Computed values

* γ-TiAl (space group P4/mmm), at 8 GPa: PET-OMAD-S (machine-learned potential) lowest zone-centre optic mode frequency (negative when imaginary) 293.1 cm-1, directionally averaged linear coefficient of thermal expansion (CTE) at room temperature 8.493 ppm/K, mean Gruneisen parameter ⟨γ⟩ (300 K) 1.416, heat capacity C$_{p}$ at room temperature 43.98 J/(mol K), standard entropy at 298.15 K 44.06 J/(mol K); vs measured: TiAl (δ) at ambient pressure: standard entropy = 52.3 J/(mol K) (298 K); TiAl (L1_0, P4/mmm) at ambient pressure: linear thermal expansion coefficient = 11 10⁻⁶/K
* Al$_{2}$NP (space group P3m1): DFT-PBEsol lowest zone-centre optic mode frequency (negative when imaginary) 145.4 cm-1, directionally averaged linear coefficient of thermal expansion (CTE) at room temperature 4.620 ppm/K, mean Gruneisen parameter ⟨γ⟩ (300 K) 0.764, heat capacity C$_{p}$ at room temperature 76.20 J/(mol K), standard entropy at 298.15 K 69.36 J/(mol K)
* WC-type molybdenum monophosphide (MoP): PET-OMAD-S (machine-learned potential) lowest zone-centre optic mode frequency (negative when imaginary) 394.7 cm-1, directionally averaged linear coefficient of thermal expansion (CTE) at room temperature 6.388 ppm/K, α$_{⊥c}$(300 K) 8.632 ppm/K, c-axis coefficient of thermal expansion (CTE) at room temperature 1.901 ppm/K, mean Gruneisen parameter ⟨γ⟩ (300 K) 1.621, heat capacity C$_{p}$ at room temperature 42.66 J/(mol K)
* pyrite-type nickel diarsenide (NiAs2): PET-OMAD-S (machine-learned potential) lowest zone-centre optic mode frequency (negative when imaginary) 95.37 cm-1, directionally averaged linear coefficient of thermal expansion (CTE) at room temperature 8.769 ppm/K, mean Gruneisen parameter ⟨γ⟩ (300 K) 1.308, heat capacity C$_{p}$ at room temperature 70.05 J/(mol K), standard entropy at 298.15 K 89.22 J/(mol K)